First-principles data

- Ba2NbO3N [Cmcm]: r²SCAN m_e* along c 0.17 m_0, electron effective mass along b 0.30 m_0
- CaP4O11 [P21/c]: r²SCAN electron effective mass m* parallel to the reciprocal axis a* 0.56 m_0, electron effective mass along b 0.59 m_0, m_e* along c 0.64 m_0
- AgAlSiS4 [I-4, #82]: r²SCAN electron eff. mass (ab plane) 0.41 m_0, m_e* along c 0.52 m_0
- Hf2ZrN4 [Cmcm, #63]: r²SCAN electron mass parallel to the a-axis 0.33 m_0, electron effective mass along b 0.46 m_0, m_e* along c 0.52 m_0
- Li2Dy2ZrS6 [C2/m]: r²SCAN m_e* at 3° from the ab-plane normal 0.80 m_0, effective mass of electrons in the plane perpendicular to that direction 0.55 m_0
- RaAl2O(BO3)2 [R32, #155]: r²SCAN electron eff. mass (ab plane) 0.53 m_0, m_e* along c 0.49 m_0
- Rb2NbI5Cl [I4mm, #107]: r2SCAN+rVV10 electron eff. mass (ab plane) 1.5 m_0, m_e* along c 0.92 m_0
- K2Zn2Mo3O12 [P21/c, #14]: r²SCAN electron effective mass m_e* at 2° from a 2.9 m_0, m_e* at 2° from the ab-plane normal 48 m_0